DFT results

With r2SCAN + spin-orbit coupling, we obtain for Fe5 Ir4 [I4/mmm] a magneto-crystalline anisotropy energy density K_MCA of 15.1 MJ/m³ and a MCA energy of 2.2 meV per magnetic atom.